DFT results

1. ScTi₄N₅ [Immm, no. 71], (011) face, half a plane of Sc termination above N: r2SCAN mean in-plane tensile surface stress 2.4 N/m
2. GaAlN₂ [Pna2₁, no. 33], (210) face: r2SCAN surface formation energy 2.20 J/m2
3. La₃IrNi₂Pb₃ [P-62m, no. 189], -2.25% equibiaxial strain in (0001): LAK average DOS within approximately ±0.2 eV of the Fermi level 0.452 states/eV per atom
4. hexagonal GaN(11-20) with an orthorhombic CaMnO₃(010) overlayer: r²SCAN+rVV10 with HSE06 band edges VBM of CaMnO₃ relative to GaN -0.84 eV, CBM of CaMnO₃ relative to GaN -2.13 eV
5. Sc₂Ti₃Zn₂ [R3m, no. 160]: r2SCAN ħω_p 1.65 eV, Fermi-surface rms average of v_F 1.74 ×10⁵ m/s, λ × ρ_0 33.8 ×10⁻¹⁶ Ω m², lowest Drude plasma frequency 1.62 eV, max. plasma freq. 1.67 eV, ρλ along the most favorable axis 33.2 ×10⁻¹⁶ Ω m²
6. BaSr11Al4O16F4 [P422]: r2SCAN average Bader volume per Ba atom 22.4 Å3, average Bader volume per Sr atom 15.9 Å3, average Bader volume per Al atom 3.5 Å3, average Bader volume per O atom 15.8 Å3, average Bader volume per F atom 12.8 Å3
7. Ba₂Au₆AlTl₅ [Pm, no. 6]: AM05 average DOS within approximately ±0.4 eV of the Fermi level 0.383 states/eV per atom
8. Sr₂VN₃ [C2/c, no. 15], native vanadium interstitial: HSE06 (5+/4+) defect level above the top of the valence band 0.91 eV, (5+/4+) defect level below the bottom of the conduction band 1.63 eV, (4+/3+) defect level above the top of the valence band 1.36 eV, (4+/3+) defect level below the bottom of the conduction band 1.17 eV, (3+/2+) defect level above the top of the valence band 1.62 eV, (3+/2+) defect level below the bottom of the conduction band 0.92 eV
9. NbMoO₅ [Amm2, no. 38], external pressure of 2 GPa: PBEsol magnetic moment 0.08 μB per atom
10. Zr3TiSi4 [Pm]: r2SCAN average DOS within approximately ±0.2 eV of the Fermi level 0.257 states/eV per atom
11. Y2BiPuO8 [Cmmm]: r²SCAN+U calculated energy gap 1.63 eV
12. substitutional Ga on the Ge/Si site at the NiSi₀.₅Ge₀.₅(10-1)/Si₀.₅Ge₀.₅(111) interface, 0.94 × 10¹⁴ atoms per square centimeter: r2SCAN (remark: an idealized interface; this method failed its lab check) segregation energy from bulk Si₀.₅Ge₀.₅ -0.85 eV, segregation energy from bulk NiSi₀.₅Ge₀.₅ -0.22 eV, ΔSBH for electrons (doped − undoped) 0.06 eV
13. Ti₃SiC₂ [P6₃/mmc, no. 194]: r2SCAN percent change in lattice parameter a per 1% change in volume 0.34, percent change in lattice parameter c per 1% change in volume 0.33
14. C₆H₁₈Si₂S [C2/c, no. 15]: rVV10 calculated energy gap 4.39 eV
15. Hf4TiIn3 [P4/mmm]: r2SCAN NN Hf–Ti separation 3.01 angstrom, shortest Hf–Hf distance 3.08 angstrom, shortest In–In distance 3.08 angstrom
16. GeAs₂Te₄ [R-3m, no. 166], germanium 3d core state, reference: germanium, in space group 227: r2SCAN electron binding energy with the valence band edge E_v taken as zero 29.65 eV, core-electron binding energy shift (ΔCEBE) 0.29 eV, initial-state contribution to the binding energy shift 0.43 eV, core-hole screening contribution to the binding energy shift -0.14 eV